orthorhombic Pd3Te2 (Cmcm)
functional: PBEsol + SOC
TCR at 300 K: 0.34 % per K
resistivity ρ at T = 77 K: 8.8 μΩ·cm
ρ_wire (8 nm, 300 K, best of three axes): 41 μΩ·cm
current-weighted electron mean free path at 300 K: 3.6 nm
Drude scattering time τ at 300 K: 5.9 fs
electronic contribution to the thermal conductivity at 300 K (Wiedemann–Franz law): 18 W/m-K

sudburyite (PdSb) (P63/mmc)
functional: r²SCAN
TCR at 300 K: 0.34 % per K
resistivity ρ at T = 77 K: 3.1 μΩ·cm
ρ_wire (8 nm, 300 K, best of three axes): 28 μΩ·cm
current-weighted electron mean free path at 300 K: 7.6 nm
Drude scattering time τ at 300 K: 7.1 fs
electronic contribution to the thermal conductivity at 300 K (Wiedemann–Franz law): 50 W/m-K

rock-salt YSb (Fm-3m)
functional: r²SCAN
TCR at 300 K: 0.36 % per K
resistivity ρ at T = 77 K: 3.8 μΩ·cm
ρ_wire (8 nm, 300 K, best of three axes): 94 μΩ·cm
current-weighted electron mean free path at 300 K: 34 nm
Drude scattering time τ at 300 K: 45 fs
electronic contribution to the thermal conductivity at 300 K (Wiedemann–Franz law): 30 W/m-K